Simulation summary

At the PBEsol level, stannite-type Cu2HgGeS4 shows a unit cell volume of 314.4 Å³ and a number of atoms in the cell of 16. According to r2SCAN, Ti10In3Sb3 (P-62m, hexagonal) has a unit cell volume (16 atoms) of 302.2 Å³.